| crystal | space group | functional | energy width of the hyperbolic regime [eV] | metric chroma (C*) | L* | CIE a* | color coordinate b* | lowest plasma energy Ep over electric-field directions [eV] |
|---|---|---|---|---|---|---|---|---|
| monoclinic Y₃IrGa₃ | C2/m | r²SCAN | 0.00 | 3 | 73 | -1 | 3 | 1.71 |
| monoclinic Y₂Mo₃Si₄ | P2₁/c | r²SCAN | 0.00 | 1 | 75.1 | 0.00 | 1 | 1.48 |
| Fe2Al3Si | Fd-3m | r²SCAN | 0.00 | 6 | 74 | 5 | 2 | 1.10 |
| orthorhombic Li₂Si | Pnma | r²SCAN | 0.42 | 2 | 73 | -1 | 1 | 1.61 |